Computed values

ωB97X predicts that Ag2HgGeSe2Te2 (P1) (P1 order with 67% unlike pairs) (remark: doubtful: it includes the strain energy of another functional's geometry) has an E − E(C2 ordering) of -10.71 meV atom⁻¹.